Simulation summary

In2AgLiTe4 (space group Pc) | r2SCAN meta-GGA | cell volume V: 540.8 Å³ | number of atoms in the cell: 16
Ce2CO (space group I4_1/amd) | r2SCAN meta-GGA | unit cell volume (Z = 4): 269.9 Å³